Simulation summary

rhombohedral Cd₄TeSe₃ (space group R3m), Co substitutional on Cd (Co_Cd), Wyckoff site 3a, (x, y, z) = (0, 0, 0), atomic chemical potentials minimizing the defect formation energy; r2SCAN+rVV10 with HSE06 band edges; formation energy ΔEf with the Fermi level at the center of the bandgap 0.15 eV
Rb3Pr3P4S16 (space group P-1), Mg on Pr's site, site 2i at 0.25 0.47 1.0, in the growth that favours it most; r2SCAN+rVV10 with HSE06 band edges (remark: further charges may be stable); formation energy ΔEf with the Fermi level at the center of the bandgap -0.13 eV
hexagonal Hf₂N₂Se (space group P6₃/mmc), missing Se atom (v_Se), under the most favorable growth conditions for the defect; r2SCAN with HSE06 band edges (remark: further charges may be stable); formation energy ΔEf with the Fermi level at the center of the bandgap 0.92 eV
hexagonal SrCaP₂ (space group P-62m), O substitutional on P (O_P), site 2e, (x, y, z) = (0, 0, 0.19), μ limit with the lowest defect E_form; r2SCAN+rVV10 with HSE06 band edges; formation energy ΔEf with the Fermi level at the center of the bandgap 1.67 eV
hexagonal CaGa₂P₂ (space group P6₃/mmc), C substitutional on P (C_P), under the most favorable growth conditions for the defect; r2SCAN with HSE06 band edges; formation energy ΔEf with the Fermi level at the center of the bandgap 0.94 eV
YAuS2 (space group R-3m), Y vacancy, in the growth that favours it most; r2SCAN+rVV10 with HSE06 band edges (remark: further charges may be stable); formation energy ΔEf with the Fermi level at the center of the bandgap 2.19 eV
orthorhombic Ba₂Ge (space group Pnma), La substitutional on Ba (La_Ba), 4c position, (x, y, z) = (0.15, 0.25, 0.58), growth chemical potentials minimizing the defect's E_form; r2SCAN with HSE06 band edges (remark: further charges may be stable); formation energy ΔEf with the Fermi level at the center of the bandgap -0.20 eV
Lu2Sn2O7 (space group Fd-3m), O vacancy, site 48f at 0.41 0.12 0.12, in the growth that favours it most; r2SCAN with HSE06 band edges (remark: further charges may be stable); formation energy ΔEf with the Fermi level at the center of the bandgap 0.52 eV
chalcopyrite ZnGeAs₂, Ge on the Zn site (Ge_Zn), under the most favorable growth conditions for the defect; r2SCAN with HSE06 band edges; formation energy ΔEf with the Fermi level at the center of the bandgap 1.12 eV
orthorhombic Ba₂MgAs₂ (space group Cmc2₁), O substitutional on As (O_As), Wyckoff site 4a, (x, y, z) = (0, 0.17, 0.71), atomic chemical potentials minimizing the defect formation energy; r2SCAN+rVV10 with HSE06 band edges; formation energy ΔEf with the Fermi level at the center of the bandgap 1.67 eV
tetragonal Ga₂SiSe (space group I-42d), N substitutional on Si (N_Si), under the most favorable growth conditions for the defect; r2SCAN with HSE06 band edges; formation energy ΔEf with the Fermi level at the center of the bandgap 2.73 eV
orthorhombic LaYO3 (space group Pnma), interstitial O, in the growth that favours it most; r2SCAN with HSE06 band edges (remark: further charges may be stable); formation energy ΔEf with the Fermi level at the center of the bandgap -0.33 eV
hexagonal CdS (space group P6₃mc), In substitutional on Cd (In_Cd), 2b site at fractional coordinates 1/3, 2/3, 0.17, optimal growth conditions for forming this defect; r2SCAN+rVV10 with HSE06 band edges; formation energy ΔEf with the Fermi level at the center of the bandgap -0.58 eV
monoclinic ZnInGeAs₃ (space group Cm), C substitutional on As (C_As), Wyckoff site 2a, (x, y, z) = (0.51, 0, 0.23), atomic chemical potentials minimizing the defect formation energy; r2SCAN+rVV10 with HSE06 band edges; formation energy ΔEf with the Fermi level at the center of the bandgap 2.31 eV
orthorhombic Mg₂OSe (space group Pmmn), H at an interstitial site (Hᵢ), under the most favorable growth conditions for the defect; r2SCAN with HSE06 band edges; formation energy ΔEf with the Fermi level at the center of the bandgap 2.41 eV
tetragonal CsBa₂Ta₃O₁₀ (space group P4/mmm), F substitutional on O (F_O), Wyckoff position 2h (0.5, 0.5, 0.1), at the chemical potential limit most favourable to the defect; r2SCAN with HSE06 band edges (remark: Its formation energy is below zero at every Fermi level, so either the crystal takes up this defect in bulk, or a competing phase that would limit it isn't listed); formation energy ΔEf with the Fermi level at the center of the bandgap -1.81 eV
orthorhombic SrZrO₃ (space group Pnma), Al substitutional on Zr (Al_Zr), under the most favorable growth conditions for the defect; r2SCAN with HSE06 band edges (remark: further charges may be stable); formation energy ΔEf with the Fermi level at the center of the bandgap 0.21 eV
Ag2GaBO4 (space group I-4), substitutional holmium impurity at the silver site, 2a site at x = 0, y = 0, z = 0, in equilibrium with the competing phases the host would decompose into; r2SCAN with HSE06 band edges (remark: further charges may be stable); formation energy ΔEf with the Fermi level at the center of the bandgap 1.71 eV
orthorhombic SrCaSi (space group Pnma), native Ca interstitial (Caᵢ), under the most favorable growth conditions for the defect; r2SCAN with HSE06 band edges; formation energy ΔEf with the Fermi level at the center of the bandgap 1.82 eV
Ruddlesden-Popper Sr₂SnO₄ (space group I4/mmm), H at an interstitial site (Hᵢ), under the most favorable growth conditions for the defect; r2SCAN with HSE06 band edges; formation energy ΔEf with the Fermi level at the center of the bandgap 0.49 eV
B1 PbTe, O substitutional on Te (O_Te), under the most favorable growth conditions for the defect; r2SCAN+rVV10 with HSE06 band edges; formation energy ΔEf with the Fermi level at the center of the bandgap 1.13 eV
half-Heusler YPdSb (space group F-43m), Sn substitutional on Sb (Sn_Sb), under the most favorable growth conditions for the defect; r2SCAN with HSE06 band edges (remark: Its formation energy is below zero at every Fermi level, so either the crystal takes up this defect in bulk, or a competing phase that would limit it isn't listed); formation energy ΔEf with the Fermi level at the center of the bandgap -0.31 eV
orthorhombic Ag₂GeO₃ (space group P2₁2₁2₁), N substitutional on O (N_O), Wyckoff 4a, (x, y, z) = (0.19, 0.64, 0.71), μi fixed by the compound's decomposition products; r2SCAN with HSE06 band edges; formation energy ΔEf with the Fermi level at the center of the bandgap 4.15 eV
wurtzite BeSe, O substitutional on Se (O_Se), under the most favorable growth conditions for the defect; r2SCAN with HSE06 band edges; formation energy ΔEf with the Fermi level at the center of the bandgap 2.15 eV